Simulation summary

* CsSc₄Se₆ [P2/m]: r2SCAN total spin moment 0.00 μB/formula unit
* AlHf₂O₃ [Cmcm]: r2SCAN magnetic moment per formula unit 0.00 μB
* GaPSZn [R3m]: r2SCAN+rVV10 total magnetization 0.00 μB per formula unit
* INO₃ [P1̄]: r2SCAN+rVV10 net magnetic moment 0.00 μB/formula unit
* BaCoS2O8 [C2/m]: MGGAC (remark: other calculations of this phase find no net moment) total magnetic moment 2.99 μB/formula unit
* ErLiSe₂ [R3̄m]: r2SCAN+rVV10 (remark: 4f moments left out) net magnetic moment 0.00 μB/formula unit
* C₃Ga₂Ge₄Ti₄V₂ [C2]: r2SCAN total magnetic moment 0.00 μB per formula unit
* BrF₂K [R3̄m]: HSE06 magnetic moment 0.00 μB per formula unit
* erbium oxysulfide [P3̄m1]: r2SCAN (remark: other calculations of this phase find no net moment) net moment 6.0 μB/formula unit
* vanadium disulfide [R3m]: r2SCAN+rVV10 (remark: the magnetic order is undecided) net magnetic moment 1.0 μB per formula unit
* O₂₄Ti₇Zr₅ [Pc]: r2SCAN+rVV10 net magnetic moment per f.u. 0.00 Bohr magnetons
* FeNi₄Pd₂Pt [P4mm]: r2SCAN (remark: another spin order may be lower) total magnetization 7.12 μB per formula unit